DFT results

r2SCAN predicts that La2NCl3 in Ibam has a La 5d orbital occupancy per atom of 1.4, a normalized first moment of the occupied La 5d projected density of states about the VBM of -2.04 eV, a La 4f orbital occupancy per atom of 0.2, a normalized first moment of the occupied La 4f projected density of states about the VBM of -0.99 eV, a N 2p orbital occupancy per atom of 3.8 and a normalized first moment of the occupied N 2p projected density of states about the VBM of -0.45 eV. r2SCAN+rVV10 predicts that Cs3YSb2 in Ibam has a Cs 5p orbital occupancy per atom of 6.0, a normalized first moment of the occupied Cs 5p projected density of states about the VBM of -9.77 eV, an Y 4d orbital occupancy per atom of 1.9, a Sb 5s orbital occupancy per atom of 1.7, a normalized first moment of the occupied Sb 5s projected density of states about the VBM of -7.78 eV and a Sb 5p orbital occupancy per atom of 4.4. r2SCAN gives BaCaPtGa in Amm2 a Ba 5p orbital occupancy per atom of 6.0, an occupied Ba 5p band centre relative to EF of -14.01 eV, a Pt 5d orbital occupancy per atom of 9.3, an occupied Pt 5d band centre relative to EF of -3.26 eV, a Ga 4s orbital occupancy per atom of 1.6 and an occupied Ga 4s band centre relative to EF of -6.22 eV. r2SCAN+rVV10 gives Au2SnBi in R3m a Bi 6s orbital occupancy per atom of 1.9, an occupied Bi 6s band centre relative to EF of -10.97 eV, a Bi 6p orbital occupancy per atom of 3.2 and an occupied Bi 6p band centre relative to EF of -3.25 eV.